Hf₄GaSnN₂ in No. 187 by r²SCAN => average volume per atom 16.0 Å³/atom
Sn3IrS8 in C2/m, at 300 K by r2SCAN+rVV10 => median heat-carrier MFP 62 nm, median v_g (heat carriers) 3.0 km s⁻¹, τ_median of heat-conducting phonons 20 ps
LaTaN₃ in No. 14 by r²SCAN => magnitude of the Ta quadrupole coupling constant 2304 MHz, max. NQR freq. (Ta) 494 MHz
Rh₂NiGe in No. 123 by r2SCAN+rVV10 => calculated bandgap energy 0.00 eV